Simulation summary

DFT-HSE06 run on Mo2Be17 in P63/mmc finished: Heyd–Scuseria–Ernzerhof (HSE06) bulk modulus B = 153 GPa, shear modulus (HSE06) = 165 GPa, modulus of elasticity (HSE06) = 365 GPa
DFT-HSE06 run on BaTa2Se4 in Pmm2 finished: Heyd–Scuseria–Ernzerhof (HSE06) bulk modulus B = 70 GPa, shear modulus (HSE06) = 35 GPa, modulus of elasticity (HSE06) = 90 GPa
HSE06+D3 run on AgCuS in Pnma finished: Heyd–Scuseria–Ernzerhof (HSE06) bulk modulus B = 52 GPa, shear modulus (HSE06) = 23 GPa, modulus of elasticity (HSE06) = 59 GPa, mean acoustic wave velocity = 2.038 km/s, minimum shear modulus = 12.3 GPa
DFT-HSE06 run on MgHfS2 in P63/mmc finished: Heyd–Scuseria–Ernzerhof (HSE06) bulk modulus B = 115 GPa, shear modulus (HSE06) = 73 GPa, modulus of elasticity (HSE06) = 181 GPa